DFT results

formula; symmetry; measured; method; remark; result
LuH3; P-3c1; -; r2SCAN; -; "reflectance at a wavelength of 450 nm 32 %; reflectance at a wavelength of 550 nm 28 %; reflectance at a wavelength of 633 nm 27 %; reflectance at a wavelength of 650 nm 27 %"
TcO2F; No. 74; -; r2SCAN; -; ρλ product along the least favorable axis 21.8 ×10⁻¹⁶ Ω m²
La2PdAu3Ge4; No. 115; -; r2SCAN; -; cell volume per atom 20.7 Å³/atom
InAs; P-6m2; InAs (ZnS type, F-43m): formation enthalpy = -57.7 kJ/mol (298 K); mBEEF; -; formation energy per atom 0.33 eV/atom
Y6SbTe5; No. 12; -; r²SCAN+rVV10; -; "E_F-referenced center of mass of the occupied Te 5s partial DOS -12.95 eV; 5p orbital population per Te atom (occupied states) 4.5; E_F-referenced center of mass of the occupied Te 5p partial DOS -4.64 eV"
MgPt5Zn2; No. 139; -; r2SCAN; -; formation energy per atom -0.60 eV/atom
Hf9Co11; No. 87; -; r2SCAN; -; formation energy per atom -0.22 eV/atom
YAg2Sb2; No. 63; -; r2SCAN; -; "ω_p 4.56 eV; root-mean-square Fermi velocity 8.30 ×10⁵ m/s; product of resistivity and mean free path 21.3 ×10⁻¹⁶ Ω m²; lowest free-carrier plasma energy 2.77 eV; maximum plasma frequency 5.42 eV; ρλ along the most favorable axis 15.6 ×10⁻¹⁶ Ω m²"
K2CeSb2S6; No. 12; -; r²SCAN with spin–orbit coupling; -; "valence-band spin-splitting energy 0.00 meV; linear spin-splitting coefficient for holes 0.00 eV Å; spin splitting Δ_CB 0.00 meV; spin-splitting parameter α of the conduction band 0.00 eV Å"
ZrSi2 in contact with Si (110), with In segregated at the interface; -; -; r²SCAN with HSE06 band edges; this method failed its lab check; "n-type SBH 0.60 eV; p-type SBH 0.52 eV"
BaAgPS4; No. 82; -; r²SCAN+rVV10; -; "m_e* in the ab plane 3.1 m_e; electron effective mass along c 2.2 m_e"
MgTiPt14; P4/mmm; -; r2SCAN; -; "absorptive part of the interband relative permittivity at 0.5 eV 146; absorptive part of the interband relative permittivity at 0.75 eV 83; absorptive part of the interband relative permittivity at 1 eV 51; absorptive part of the interband relative permittivity at 1.25 eV 41; absorptive part of the interband relative permittivity at 1.5 eV 48; absorptive part of the interband relative permittivity at 2 eV 34"
Ti2CuSb3; P-4m2; -; r2SCAN; -; "abs. cross section per particle volume (small sphere in water, 400–700 nm) 9.8 μm²/μm³; abs. cross section per particle volume (small sphere in water, 700–1350 nm) 5.7 μm²/μm³"
Rb3Cu2VCl9; No. 164; -; r²SCAN+U+rVV10; -; "ρλ product along the least favorable axis 374 ×10⁻¹⁶ Ω m²; current spin polarisation P -100 %"
Ca2MnAg3Ge4; C222; -; SevenNet-l3i5 (machine-learned potential); -; formation energy per atom -0.32 eV/atom
C3H14N2O11S2U; No. 13; -; r²SCAN+rVV10 shifted to the HSE06 gap; -; "direct absorption onset at α = 1 μm⁻¹ 4.45 eV; calculated optical absorption onset relative to E_g 0.05 eV; direct absorption onset at α = 10 μm⁻¹ 4.63 eV; absorption coefficient at 589 nm from direct transitions 0.00 per μm; ideal solar cell efficiency for a 0.5 μm thick absorber with direct absorption only 0.0 %"